DFT results

* sodium gold arsenide (Na5AuAs2) [R-3m]: hybrid DFT (HSE06) calculated direct gap E_g^dir 1.42 eV, calculated band-gap energy (incl. SOC) 0.79 eV, calculated SOC-corrected minimum direct gap 1.33 eV
* CrAm6Si2S14 [P3]: DFT (r2SCAN) E_f -1.65 eV per atom
* Ge8SSe3Te4 [R-3m]: DFT (LDA) (remark: doubtful: it includes the strain energy of another functional's geometry) E_f -0.15 eV per atom
* zirconium titanium vanadium silicide (ZrTiV2Si2) [P4mm]: DFT (PBEsol) (remark: without LO-TO splitting) highest optical phonon frequency at Γ 408 cm⁻¹